| Formula | Space group | Functional | dip position in the reflection spectrum [nm] | Reflectivity at the dip wavelength [%] |
|---|---|---|---|---|
| tetragonal La2InSi2 | P4/mbm | r²SCAN | 450 | 48 |
| monoclinic BiIn2SnTe4 | P2/m | r2SCAN+rVV10 | 510 | 62 |
| cubic YNbAl4 | F-43m | r²SCAN | 460 | 54 |
| cubic Na3Pt4Ge4 | I-43m | r²SCAN | 620 | 42 |